DFT results

Crystal & Symmetry & System & Method & Result \\
\hline
TiVO$_4$ & Pm & - & r²SCAN+U & B$_0$ 174 GPa \\
Ti$_2$HfMoC$_4$ & P2/m & - & HSE06 hybrid DFT & theoretical band gap 0.00 eV \\
C$_{12}$H$_9$ClN$_4$O$_6$ & P2$_1$ & - & r²SCAN+rVV10 & m$_h$* along a 8.9 mₑ; m*$_h$,b 19 mₑ \\
PbCdSe$_2$ & R3m & with the lattice vectors of HgCdSe$_2$ & r2SCAN meta-GGA & lowest optical phonon frequency at Γ (imaginary shown as negative) -41.24 cm-1 \\